| Crystal | Symmetry | Functional | Electron m* (∥ b) [mₑ] | Electron effective mass along an axis tilted 10 degrees from [10−1] [mₑ] | Electron effective mass along an axis tilted 17 degrees from [101] [mₑ] |
|---|---|---|---|---|---|
| Al2 Ca1 O4 | P21, monoclinic | DFT-r2SCAN | 0.44 | 0.45 | 0.48 |